Calculated properties

compound	functional	remark	phonon-limited electron mean free path at room temperature [nm]	phonon contribution to the electrical resistivity at room temperature [μΩ-cm]
bct Fe₃B	phonons alone in PBEsol, with the spins held in order, at 300 K	relaxed again into space group I-42m	3.0	80.33